First-principles data

With vdW-DF-cx, we obtain for RbKPdC₂ (space group P3m1) a conventional cell volume of 125.0 Å³ and a number of formula units Z of 1.

Calculations on TiSe (space group P6₃/mmc) with optB86b-vdW yield a conventional cell volume of 67.96 Å³ and a number of atoms in the cell of 4.

Calculations on La₃Fe₂Au₂ (space group C2/m) with DFT (PBEsol) yield a conventional cell volume (Z = 2) of 320.2 Å³.

With SevenNet-l3i5 (machine-learned potential), we obtain for Hf2Zr2C2SO (space group P2/m) a conventional cell volume of 224.4 Å³, a number of formula units Z of 2 and a volume per atom of 14.02 Å³.

Calculations on YAlCO (space group P6₃mc) with SevenNet-l3i5 (machine-learned potential) yield a conventional cell volume (Z = 2) of 107.6 Å³ and a volume per atom of 13.46 Å³.

Calculations on FeO (space group Fm-3m) with DFT (PBE) yield a conventional cell volume (8 atoms) of 80.03 Å³.

Calculations on ZrSiSb (space group P4/nmm) with r2SCAN+rVV10 yield a conventional cell volume of 121.2 Å³ and a number of atoms in the cell of 6.

With r2SCAN meta-GGA, we obtain for zinc-blende CdS (space group F4̄3m) a conventional cell volume of 202.5 Å³ and a number of formula units Z of 4.

Calculations on BeMg₃SeTe₃ (space group P3m1) with r2SCAN meta-GGA yield a conventional cell volume of 232.0 Å³, a number of formula units Z of 1 and a volume per atom of 29.00 Å³.

Calculations on EuLuCuTe₃ (space group Cmcm) with r2SCAN+rVV10 yield a conventional cell volume of 669.4 Å³ and a number of formula units Z of 4.

With r2SCAN meta-GGA, we obtain for HfTi3Al2C2 (space group P3m1) a conventional cell volume of 116.5 Å³ and a number of atoms in the cell of 8.

With r2SCAN+rVV10, we obtain for SnMoSe₅ (space group C2) a conventional cell volume (Z = 8) of 1440 Å³ and a volume per atom of 25.71 Å³.

With MACE-MPA-0 (machine-learned potential), we obtain for SrNbO2Te (space group P4/mmm) a conventional cell volume (Z = 1) of 100.6 Å³.

Calculations on AgCuF4 (space group I4/mcm) with r2SCAN+U yield a conventional cell volume (Z = 4) of 291.8 Å³.

Calculations on C₈H₁₈N₂O₄ (space group C2/m) with r2SCAN+D3(BJ) (remark: doubtful) yield a conventional cell volume of 510.5 Å³ and a number of atoms in the cell of 64.

With HSE06 hybrid DFT, we obtain for BeAl₂O₄ (space group Fd3̄m) a conventional cell volume (Z = 8) of 453.0 Å³.

Calculations on FePb₂C₆P₆ (space group P3̄) with r2SCAN+rVV10 yield a conventional cell volume of 334.0 Å³, a number of atoms in the cell of 15 and a volume per atom of 22.26 Å³.

With DFT (PBEsol), we obtain for Cd3HgS2Te2 (space group Pmm2) a conventional cell volume of 234.7 Å³ and a number of formula units Z of 1.

With r2SCAN meta-GGA, we obtain for Sc₂MgSe₄ (space group R3m) a conventional cell volume (hexagonal axes) of 551.8 Å³, a number of formula units Z of 3 and a volume per atom of 26.28 Å³.

Calculations on MoO₂ (space group I4₁/a) with r2SCAN meta-GGA yield a conventional cell volume (Z = 16) of 526.1 Å³.

With r2SCAN meta-GGA, we obtain for Cs₃SbTe₄ (space group I4̄3m) a conventional cell volume (16 atoms) of 788.2 Å³.

Calculations on Ga₄AsN₃ (space group P4̄3m) with MACE-MPA-0 (machine-learned potential) yield a conventional cell volume (Z = 1) of 114.2 Å³.

With r2SCAN+U, we obtain for FeTcF₇ (space group Cm) a conventional cell volume (18 atoms) of 255.1 Å³.

With DFT (PBEsol), we obtain for hexagonal K3Bi (space group P63/mmc) a conventional cell volume of 353.0 Å³, a number of atoms in the cell of 8 and a volume per atom of 44.12 Å³.

With r2SCAN meta-GGA, we obtain for Mn₄Co₈Al₃Ge (space group R3̄m) a conventional cell volume (hexagonal axes) of 545.8 Å³, a number of formula units Z of 3 and a volume per atom of 11.37 Å³.

Calculations on ordered Mg₀.₅Zn₀.₅I₂ (space group P2/m) with PET-MAD-S 1.6+D3(BJ) (machine-learned potential) yield a conventional cell volume of 195.5 Å³, a number of atoms in the cell of 6 and a volume per atom of 32.58 Å³.

Calculations on EuMn2As2 (space group P-3m1) with HSE12s (remark: not the ground state; doubtful) yield a conventional cell volume (Z = 1) of 123.2 Å³ and a volume per atom of 24.65 Å³.

With r2SCAN meta-GGA, we obtain for SrAuGe₃ (space group I4mm) a conventional cell volume (Z = 2) of 216.9 Å³.

With r2SCAN+rVV10, we obtain for Li₂HfSe₃ (space group C2/m) a conventional cell volume (24 atoms) of 483.8 Å³ and a volume per atom of 20.16 Å³.

With r2SCANh, we obtain for Zn2MnF6 (space group C2/m) a conventional cell volume of 225.0 Å³, a number of formula units Z of 2 and a volume per atom of 12.50 Å³.

With r2SCAN meta-GGA, we obtain for Tl₂Pt₂O₇ pyrochlore a conventional cell volume of 1058 Å³, a number of formula units Z of 8 and a volume per atom of 12.02 Å³.

With r2SCAN meta-GGA, we obtain for Na2RuO3 (space group C2/c) a conventional cell volume of 533.3 Å³ and a number of formula units Z of 8.